Calculated properties

compound	space group	functional	result
Sr3MoSe6	No. 14	PET-MAD-S 1.6 (machine-learned potential)	unit-cell volume 566.1 Å³; number of atoms in the cell 20
PtAl4	I4/mmm	PBEsol	unit-cell volume 154.9 Å³; number of formula units Z 2; volume per atom 15.49 Å³